Simulation summary

Formula & Symmetry & Theory & Remark & Result \\
\hline
indium(III) phosphide & - & PET-MAD-S 1.6+D3(BJ) (machine-learned potential) & - & cell volume V (Z = 4) 202.8 Å³ \\
Al12Co2Ni & C2/m & PET-OMat-S (machine-learned potential) & - & cell volume (30 atoms) 454.2 Å³ \\
rock-salt hafnium monocarbide & - & PBEsol & - & unit cell volume (Z = 4) 98.51 Å³; volume per atom 12.31 Å³ \\
orthorhombic Mn5Ni7 & Cmmm, No. 65 & MACE-MPA-0 (machine-learned potential) & - & cell volume V (Z = 2) 276.8 Å³ \\
monoclinic SnGeSTe & Cm, No. 8 & PBEsol & doubtful: this method may have relaxed the cell to another structure than the given one & unit cell volume 200.4 Å³; number of formula units Z 2 \\
monoclinic PbCd2S3 & C2/c, No. 15 & PBEsol & - & cell volume 516.3 Å³; number of atoms in the cell 24; volume per atom 21.51 Å³ \\
orthorhombic Rb3CuI2 & Immm, No. 71 & PBEsol & - & unit-cell volume (Z = 2) 559.8 Å³ \\
orthorhombic ZrSi3 & Cmcm, No. 63 & r2SCAN & - & unit cell volume 2784 Å³; number of atoms in the cell 160; volume per atom 17.40 Å³ \\
trigonal ordered Si0.5Ge0.5 & P-3m1, No. 164 & Tersoff (force field) & - & cell volume V (4 atoms) 85.08 Å³ \\
cubic TaMo & Fd-3m, No. 227 & OFR2 & - & volume of the unit cell (16 atoms) 263.2 Å³ \\
KP2N3F2 & Pmn21 & r2SCAN & - & conventional cell volume 211.7 Å³; number of formula units Z 2 \\
B2 cadmium(II) oxide & - & revTPSS & - & unit cell volume 24.33 Å³; number of atoms in the cell 2; volume per atom 12.17 Å³ \\
trigonal Sr2AsF & P3m1, No. 156 & r2SCAN & - & unit-cell volume (4 atoms) 119.0 Å³ \\
Hf3ZrO8 & Cmmm & SevenNet-0 (machine-learned potential) & - & volume of the conventional unit cell 264.2 Å³; number of atoms in the cell 24 \\
NiAs-type magnesium selenide & - & MACE-MPA-0 (machine-learned potential) & - & volume of the conventional unit cell 84.25 Å³; number of atoms in the cell 4; volume per atom 21.06 Å³ \\
orthorhombic GaAl3P3Sb & Amm2, No. 38 & MACE-MPA-0 (machine-learned potential) & - & unit cell volume 363.5 Å³; number of atoms in the cell 16 \\